First-principles data

hexagonal Zn3PrSi2 (space group No. 191) was studied in DFT (PBEsol) (remark: another spin order may be lower), where its net moment equals 2.26 μB/formula unit.
cubic RhFe3N (space group No. 221) was studied in RPBE, where its net moment equals 9.30 μB/formula unit.